{"compound": "NiAs-type PtSn", "space_group": "P6₃/mmc", "method": "r²SCAN", "electron-phonon resistivity at 300 K [micro-ohm cm]": 7.6}
{"compound": "tetragonal ordered Sr₀.₅Ca₀.₅", "space_group": "P4/nmm", "method": "r²SCAN", "main component V_zz of the EFG tensor at Sr [×10²¹ V/m²]": -0.85, "Sr quadrupolar asymmetry parameter η_Q": 0.00, "magnitude of the Sr quadrupole coupling constant [MHz]": 6.25, "highest ν_NQR(Sr) [MHz]": 1.04, "main component V_zz of the EFG tensor at Ca [×10²¹ V/m²]": 0.21, "Ca quadrupolar asymmetry parameter η_Q": 0.00}